DFT results

OsThSb₃ (#57)
functional: r2SCAN
conventional cell volume (Z = 8): 996.4 Å³

AuNiZn₄ (#123)
functional: r²SCAN-L
conventional cell volume (6 atoms): 84.21 Å³

CuSrO (#63)
functional: r2SCAN
conventional cell volume: 569.5 Å³
number of formula units Z: 12
volume per atom: 15.82 Å³

AgLi7O4 (Cm)
functional: SevenNet-0 (machine-learned potential)
conventional cell volume (24 atoms): 232.3 Å³
volume per atom: 9.677 Å³

NaLaTa2O6 (P4/mmm)
functional: PET-OMAD-S (machine-learned potential)
conventional cell volume: 127.1 Å³
number of formula units Z: 1

Pb₃Zn₃TeO₁₄P₂ (#150)
functional: r²SCAN+rVV10
conventional cell volume: 312.6 Å³
number of formula units Z: 1
volume per atom: 13.59 Å³

Zn₃Cu₈Ni (#6)
functional: r2SCAN
conventional cell volume (12 atoms): 141.8 Å³

Sn₄NbTa (#140)
functional: r2SCAN
conventional cell volume: 543.8 Å³
number of formula units Z: 4